Simulation summary

When Na5CeS4 in Immm is calculated with r2SCAN+rVV10, the mean Bader basin volume (Na) is 10.4 Å³, the mean Bader basin volume (Ce) is 20.9 Å³ and the mean Bader basin volume (S) is 42.2 Å³.

We ran r2SCAN meta-GGA on HfVPd6 in P4/mmm and found that its volume is 15.2 Å³ per atom.